DFT results

| Formula | Symmetry | Functional | Width of the energy range where the principal components of Re ε differ in sign [eV] | Average imaginary part of the interband relative permittivity (800–2500 nm) |
|---|---|---|---|---|
| rhombohedral TaNbC₂ (tantalum niobium carbide) | R3̄m | r2SCAN | 0.00 | 20 |
| tetragonal CaCu₄Si₃ (calcium copper silicide) | P4/mmm | r2SCAN | 0.00 | 27 |
| hexagonal La-Ni-Cu compound LaNi₄Cu | P6̄m2 | r2SCAN | 0.00 | 44 |
| monoclinic Sr-Mg-Al compound Sr₃Mg₂Al₄ | C2/m | r2SCAN | 0.00 | 29 |
| orthorhombic Ca-Pd-Cu compound Ca₃Pd₃Cu | Cmcm | r2SCAN | 0.00 | 27 |
| La3NiPd3 | Imm2 | r2SCAN | 0.00 | 30 |
| Sr2Ir2Ga3 | C2/m | r2SCAN | 0.00 | 33 |
| HfNiAs | P-6m2 | r2SCAN | 0.00 | 12 |
| La2AuAl7 | P-4m2 | r2SCAN | 0.00 | 49 |
| tetragonal In-Ga-Bi compound InGaBi | I4mm | r2SCAN+rVV10 | 0.00 | 59 |
| tetragonal Nb-Ag-Au compound NbAgAu | P4/nmm | r2SCAN | 0.00 | 53 |
| monoclinic TiTaNb₂C₄ (titanium tantalum niobium carbide) | P2/m | r2SCAN | 0.00 | 14 |
| Y2SnAs | R-3m | r2SCAN+rVV10 | 0.15 | 20 |
| monoclinic Mg-Pt-Ga compound Mg₂PtGa₂ | C2/m | r2SCAN | 0.00 | 42 |
| tetragonal CaRh₄Sb₂ (calcium rhodium antimonide) | P4₂/mnm | r2SCAN | 0.00 | 33 |
| monoclinic Mg-Ga-Al compound MgGa₄Al | C2/m | r2SCAN | 0.00 | 73 |
| FeNi2Zn | Pmmm | r2SCAN | 0.00 | 21 |
| orthorhombic Ag-In-Sn compound Ag₃In₂Sn | Cmcm | r2SCAN | 0.00 | 44 |
| tetragonal SrZn₆Si₂ (strontium zinc silicide) | P4/mmm | r2SCAN | 0.00 | 38 |
| rhombohedral La-Mg-Pt-Ga compound LaMgPt₄Ga₂ | R3̄m | r2SCAN | 0.00 | 48 |
| TaNbPt2 | Cmmm | r2SCAN | 0.00 | 28 |
| tetragonal Ba₂Pd₄Ga₃Ge (barium palladium gallium germanide) | P4̄m2 | r2SCAN | 0.00 | 42 |
| Cu6Si | R-3m | r2SCAN | 0.00 | 16 |
| rhombohedral Dy-Ga compound DyGa₃ | R3̄m | r2SCAN | 0.00 | 61 |
| tetragonal MnNi₅Ge (manganese nickel germanide) | P4/mmm | r2SCAN | 0.00 | 33 |
| tetragonal CaZrAs (calcium zirconium arsenide) | P4/nmm | r2SCAN | 0.32 | 9.2 |
| hexagonal Sc-Cu-Ga compound ScCu₃Ga₂ | P6₃/mmc | r2SCAN | 0.08 | 42 |
| CaLa4Zn5 | P4/mmm | r2SCAN | 0.00 | 38 |
| tetragonal Ni-Cu-Zn compound NiCu₄Zn₅ | P4/mmm | r2SCAN | 0.00 | 19 |
| Y2Rh3Ga | R-3m | r2SCAN | 0.00 | 34 |
| orthorhombic Sr-Au-Ga compound Sr₆Au₂Ga | Fmmm | r2SCAN+rVV10 | 0.00 | 27 |
| tetragonal Y-Rh-Ir compound Y₂RhIr | P4/mmm | r2SCAN | 0.00 | 49 |